DFT results

Crystal  Symmetry  Theory  Bulk over shear modulus  Longitudinal sound speed [km/s]  Transverse sound speed [km/s]  Mean sound speed [km/s]  Debye temperature [K]  Minimum lattice thermal conductivity [W/(m K)]
YSb₅O₁₂  R-3m  r²SCAN  1.69  5.52  3.17  3.53  440  1.2